Computed values

| Formula | Space group | System | Method | Remark | Result |
|---|---|---|---|---|---|
| MgGeSn2O6 | R3 | Ga_Sn (site 2 of 2), 1 in 8 | evGW@r²SCAN | doubtful | calculated widest gap near the Fermi level 2.142 eV |
| ZnGa3Al4 | Pmna | - | r²SCAN | - | permittivity at 633 nm (ε1) -60; permittivity at 633 nm (ε2) 23 |
| CdS | R3m | - | r²SCAN + spin-orbit coupling | - | undoped Seebeck coefficient with scattering by density of states (900 K) -879 μV/K |
| gamma-Sn3N4 | - | Sb_Sn, site 16d at 0.5 0.5 0.5, in equilibrium with the phases into which the crystal would decompose | r²SCAN with HSE06 band edges | - | formation energy with Fermi level at valence band top (charge +1) -1.16 eV; formation energy with Fermi level at valence band top (charge 0) 0.46 eV |
| Pd3In | P63/mmc | - | r²SCAN | - | net moment 0.00 μB per atom |
| Fr2VOF4·H2O | C2/c | - | r²SCAN+U | - | other spins edge below the valence band top 2.52 eV; other spins edge above the conduction band bottom 0.76 eV |
| CaMg2Sb2 | P-3m1 | electrons | HSE06 + spin-orbit coupling | - | highest power factor over relaxation time (300 K) 14 ×10¹⁰ W/(m K² s); highest power factor over relaxation time (600 K) 41 ×10¹⁰ W/(m K² s); highest power factor over relaxation time (900 K) 69 ×10¹⁰ W/(m K² s) |
| SrTiO3 | P21/m | at 600 K | r²SCAN | - | median free path (heat carriers) 7.8 nm; median speed (heat carriers) 3.1 km/s; median lifetime (heat carriers) 2.3 ps |
| Ca2GeS4 | Ama2 | - | r²SCAN | - | mean Bader basin volume (Ca) 14.1 Å³; mean Bader basin volume (Ge) 12.2 Å³; mean Bader basin volume (S) 30.6 Å³ |
| Na4AlV3O8 | C2/m | - | r²SCAN+U | - | hole mass (at 4° from a) 2.3 m_e; hole mass (along b) 3.2 m_e; hole mass (at 4° from the normal to the ab plane) 22 m_e |
| La4Pd2N | C2/m | - | r²SCAN | - | bulk modulus 62 GPa |
| Sc5SnS4 | I4/m | - | r²SCAN | - | interband ε2 (3 eV) 7.6; interband ε2 (5 eV) 5.2 |
| ordered Mg0.5Zn0.5Te | R3m | electrons | r²SCAN + spin-orbit coupling | - | highest power factor over relaxation time (300 K) 1.6 ×10¹⁰ W/(m K² s); highest power factor over relaxation time (600 K) 5.3 ×10¹⁰ W/(m K² s); highest power factor over relaxation time (900 K) 16 ×10¹⁰ W/(m K² s) |
| Er3Cu4Ge4 | Immm | - | r²SCAN | - | unscreened plasma energy of free electrons 3.25 eV; least unscreened plasma energy over polarisations 2.59 eV; lowest plasmon 16.08 eV; sunlight absorbed by an opaque piece 51 %; daylight through a 10 nm film 27 %; width of hyperbolic range 0.00 eV |
| InGa4P4As | Cm | Zn substituting for Ga (site 3 of 4), 1 in 12 | SOGGA11 | doubtful: it includes the strain energy of another functional's geometry | substitution energy 0.79 eV |
| PbFe2(P2O7)2 | P-1 | - | r²SCAN+U | - | sizes of spin moments (with spin-orbit coupling, Fe) 4.05 μB |
| MnCrSnO6 | P42nm | - | r²SCAN+U | - | rms displacement along one axis at 0 K (Mn) 0.034 Å; rms displacement along one axis at 0 K (Cr) 0.035 Å; rms displacement along one axis at 0 K (Sn) 0.030 Å; rms displacement along one axis at 0 K (O) 0.052 Å |
| KGaPo2 | I4/mcm | - | r²SCAN shifted to the HSE06 gap + spin-orbit coupling | - | refractive index at long wavelengths 3.15; electronic permittivity 9.94; refractive index at 589 nm 3.05; birefringence at long wavelengths 0.556; birefringence at 589 nm 0.861; onset of direct absorption at 1 per μm 1.38 eV |
| SiGe4C3 | I-42m | +3% biaxial strain in the (100) plane | PET-MAD-S 1.6 (machine-learned potential) | - | energy relative to the unstrained cell 18.94 meV/atom; mean in-plane stress, positive in tension 6.896 GPa |
| ordered Rb1.5Na0.5CeS3 | C2/m | - | r²SCAN+rVV10 | - | hole mass (along b) 2.7 m_e; hole mass (along a) 2.9 m_e; hole mass (normal to the ab plane) 8.5 m_e |
| Li2PO2N | Cmc21 | electrons | r²SCAN + spin-orbit coupling | - | Seebeck coefficient at 900 K (doping 1e+18 per cm³) -572 μV/K; Seebeck coefficient at 900 K (doping 1e+19 per cm³) -375 μV/K; Seebeck coefficient at 900 K (doping 1e+20 per cm³) -190 μV/K; Seebeck coefficient at 900 K (doping 1e+21 per cm³) -90 μV/K |
| Na3ErV2O8 | P21/c | - | HSE | 4f levels left out | calculated band gap 5.27 eV |
| Zr4CuO2 | Cmcm | - | r²SCAN | - | resistivity times mean free path along worst axis 25.3 ×10⁻¹⁶ Ω m² |
| Mg(HSeO3)2·4H2O | C2/c | - | r²SCAN+rVV10 | - | bulk modulus 33 GPa |